Y2Pt3Zn14 (R-3m) | r2SCAN | unit cell volume (hexagonal axes) 902.3 Å³ | number of formula units Z 3 | volume per atom 15.83 Å³
Al4PAs2Sb (Aem2) | GFN1-xTB (tight binding) | unit cell volume 714.2 Å³ | number of atoms in the cell 32 | volume per atom 22.32 Å³
TiRhCoPb (F-43m) | r2SCAN (remark: not the ground state) | unit cell volume (16 atoms) 251.7 Å³
SrHfTeO6 (P312) | LDA | unit cell volume (9 atoms) 127.0 Å³
infinite-layer YNiO2 | AM05+U | unit cell volume 44.72 Å³ | number of formula units Z 1
Sn2Pt2S2Te5Se (Cm) | r2SCAN (remark: doubtful: it relaxed to a cell whose proportions differ from the given one's by over 8%) | conventional cell volume 660.6 Å³ | number of formula units Z 2
Li2MnCoP2 (P-4m2) | PBE+rVV10L | volume of the unit cell (Z = 1) 79.89 Å³
Ni2Pd2GeSi (P4/mmm) | PBEsol | unit cell volume 169.2 Å³ | number of atoms in the cell 12
Pd3Ag2AuO6 (P2/m) | HSE06 | cell volume 164.4 Å³ | number of formula units Z 1 | volume per atom 13.70 Å³
Fr2Mn2Br5Cl (Amm2) | r2SCAN (remark: not the ground state) | conventional cell volume 673.3 Å³ | number of formula units Z 2
HfNbC2 (P4/mmm) | PBEsol | unit-cell volume 46.26 Å³ | number of atoms in the cell 4
HgGaO2 (C2/m) | r2SCAN | unit-cell volume 224.3 Å³ | number of atoms in the cell 16
Au2Zn3 (P-3m1) | PBEsol | cell volume (5 atoms) 84.50 Å³ | volume per atom 16.90 Å³
Sm2ReO5 (P4/n) | r2SCAN | unit cell volume (Z = 4) 429.1 Å³
Ru4Ir (R-3m) | PET-MAD-S 1.6 (machine-learned potential) | cell volume V (hexagonal axes) 205.9 Å³ | number of atoms in the cell 15
L10 NiPt (P4/mmm) | SevenNet-l3i5 (machine-learned potential) | volume of the unit cell 26.80 Å³ | number of formula units Z 1
chalcopyrite CdSnAs2 | PET-OMAD-S (machine-learned potential) | volume of the conventional unit cell (Z = 4) 448.0 Å³
RbGaSe2 (C2) | r2SCAN | unit-cell volume 971.5 Å³ | number of formula units Z 8 | volume per atom 30.36 Å³
K2Na2OCl2 (I4/mmm) | PBEsol (remark: doubtful: it relaxed to a cell whose proportions differ from the given one's by over 8%) | unit-cell volume 365.0 Å³ | number of formula units Z 2 | volume per atom 26.07 Å³
Zn(HF)F2·H2O (Cmc21) | HSE06+D3 | volume of the unit cell 304.6 Å³ | number of formula units Z 4
Ga2SeS (P63mc) | rev-vdW-DF2 | unit-cell volume (8 atoms) 187.2 Å³
ZrTi3Se8 (P-4m2) | LDA | volume of the conventional unit cell (12 atoms) 261.0 Å³
Sn3O4F4 (P-4m2) | r2SCAN+rVV10 | cell volume 140.8 Å³ | number of formula units Z 1
ScBiSb2Te6 (Pm) | PBE+D3(BJ) | unit cell volume (10 atoms) 314.6 Å³